First-principles data

[HSE] KMnTc2O8 (P-3m1): calculated Eg (one spin channel) = 2.78 eV
[HSE] Mn5 O22 P6 (P2_1/c): calculated Eg (one spin channel) = 5.32 eV
[HSE] Ca2LaMn2O7 (I4/mmm): calculated Eg (one spin channel) = 4.07 eV
[HSE] Cu2InF6 (C2/m): calculated Eg (one spin channel) = 3.40 eV